Simulation summary

According to hybrid DFT (HSE06), Hf3NbN3 in R3m has a cell volume V (hexagonal axes, Z = 3) of 271.5 Å³ and a volume per atom of 12.93 Å³.
At the DFT (PBEsol) level, Sr3AsSb in Pmmn shows a volume of the conventional unit cell (10 atoms) of 343.8 Å³.
According to DFT (r2SCAN), Sr4Cu in I4/m has a conventional cell volume of 432.9 Å³, a number of formula units Z of 2 and a volume per atom of 43.29 Å³.
At the DFT (r2SCAN) level, Nd3MoCr2B12 in C2/m shows a volume of the unit cell (72 atoms) of 774.7 Å³.
According to PET-OMat-S (machine-learned potential), NbCo2 in Fd-3m has a volume of the conventional unit cell of 303.5 Å³ and a number of atoms in the cell of 24.
According to GFN1-xTB (tight binding), TaNb2WSe8 in P-6m2 has a conventional cell volume (Z = 1) of 218.1 Å³ and a volume per atom of 18.17 Å³.
At the PBE0 level, cubic CsSrCl3 shows a cell volume V (Z = 1) of 184.5 Å³.
According to r2SCAN+rVV10, C8H10Cl2O4Pb2 in P21/c has a unit cell volume of 565.2 Å³, a number of formula units Z of 2 and a volume per atom of 10.87 Å³.
According to hybrid DFT (HSE06), Nb5Au3 in P4/mmm has a conventional cell volume (8 atoms) of 139.6 Å³.
At the MS2 level, Sb2O2Se in I4/mmm shows a cell volume of 164.8 Å³, a number of formula units Z of 2 and a volume per atom of 16.48 Å³.
At the PET-MAD-S 1.6 (machine-learned potential) level, PbMg2ZnSeTe3 in Amm2 shows a volume of the unit cell (16 atoms) of 431.6 Å³ and a volume per atom of 26.97 Å³.
At the BEEF-vdW level, ZrC2 in P6/mmm shows a volume of the unit cell of 29.63 Å³ and a number of formula units Z of 1.
According to r2SCAN+U+rVV10, NiMn2O6 in P-31m has a volume of the conventional unit cell of 92.07 Å³ and a number of formula units Z of 1.
According to r2SCAN+D3(BJ), Zr3S2Se2Te2 in C2/m has a volume of the unit cell (18 atoms) of 486.2 Å³ and a volume per atom of 27.01 Å³.
According to r2SCAN0, Mg7CdWO4(SO4)7 in Cm has a volume of the conventional unit cell of 1095 Å³ and a number of atoms in the cell of 96.
At the hybrid DFT (HSE06) level, KBO2 in R-3c shows a volume of the unit cell (hexagonal axes, Z = 18) of 1053 Å³.
At the mBEEF level, CaAuAs in I4_1md shows a unit cell volume of 276.2 Å³, a number of atoms in the cell of 12 and a volume per atom of 23.02 Å³.
According to DFT (PBEsol), Au8AgIn2 in C2/m has a unit cell volume (22 atoms) of 389.5 Å³.
According to DFT (PBEsol), ZrIr2Pt in P4/mmm has a unit cell volume (Z = 1) of 61.63 Å³.
At the DFT (r2SCAN) level, Zn3Ga2O6 in R3m shows a unit cell volume (hexagonal axes, 33 atoms) of 364.5 Å³ and a volume per atom of 11.05 Å³.
According to DFT (r2SCAN), zinc-blende BeO has a unit cell volume (8 atoms) of 54.93 Å³.
At the r2SCAN+U+rVV10 level, TiSnO2 in P21/m shows a cell volume of 1218 Å³ and a number of formula units Z of 20.
At the DFT (r2SCAN) level, Ti3MoNi2 in P4/mmm shows a volume of the unit cell (Z = 1) of 84.95 Å³ and a volume per atom of 14.16 Å³.
At the DFT (PBE) level, CuInTe2 in R3m shows a unit cell volume (hexagonal axes) of 384.5 Å³ and a number of formula units Z of 3.
According to r2SCAN+D3(BJ), CaLuSi2 in Amm2 has a unit cell volume (8 atoms) of 168.9 Å³ and a volume per atom of 21.12 Å³.
At the hybrid DFT (HSE06) level, CdHgZn5S7 in R3m shows a volume of the unit cell (hexagonal axes, Z = 3) of 903.5 Å³ and a volume per atom of 21.51 Å³.
At the DFT (PBEsol) level, Sn2Co in I4/mcm shows a unit-cell volume (12 atoms) of 212.8 Å³.
At the r2SCAN+rVV10 level, SrEr2O4 in Pnma shows a conventional cell volume (28 atoms) of 393.7 Å³.
According to PET-OMat-S (machine-learned potential), NbCrMo in Imma has a volume of the unit cell of 187.8 Å³, a number of atoms in the cell of 12 and a volume per atom of 15.65 Å³.
At the mBEEF level, Hf2VGe2 in P4/mbm shows a cell volume (10 atoms) of 167.4 Å³.
At the DFT (PBEsol) level, AgHSe in Cc (remark: doubtful) shows a unit cell volume of 221.3 Å³, a number of atoms in the cell of 12 and a volume per atom of 18.45 Å³.
According to DFT (r2SCAN), LuBeSn in P6_3/mmc has a cell volume V of 119.2 Å³ and a number of atoms in the cell of 6.